formula  functional  remark  static dielectric constant
amorphous Si-Al-O-N (cation ratio Si:Al = 70:30, N/(N+O) = 0.2)  r2SCAN  a learned potential made the glass  5.401
amorphous B43P29Si28 oxide  r2SCAN  a learned potential made the glass  4.096
amorphous Si-B-O-N (cation ratio Si:B = 78:22, N/(N+O) = 0.39)  r2SCAN  a learned potential made the glass  5.09
amorphous SnGaZnOx (Sn:Ga:Zn = 63:32:5)  r2SCAN  a learned potential made the glass  14.040